1. Y2Mn3IrSi4 (space group C2/m): GGA-PBE largest atomic magnetic moment 2.00 μ_B, saturation magnetic polarisation J<sub>s</sub> 0.00 T, magnitude of the spin polarization at the Fermi level 0.0 %, energy of the lowest non-ferromagnetic order relative to the ferromagnetic state -11 meV per magnetic atom